Computed values

Compound & Space group & System & Method & Electron mobility from full matrix elements, along the best axis [cm²/(V s)] & Weighted electron mobility, the mobility times the density-of-states mass to the power 3/2 [cm²/(V s)] & Momentum relaxation time of electrons [fs] & Size of the Seebeck coefficient with 10¹⁸ electrons per cm³, by that model [μV/K] & Acoustic phonons' share of the electrons' resistance, to the nearest 5% [%] & Electrons' density-of-states mass on HSE06's bands [mₑ] \\
\hline
Th₃As₄ & I-43d & carriers: electrons & PBEsol, with HSE06's band energies & 570 & 190 & 100 & 370 & 5 & 0.48 \\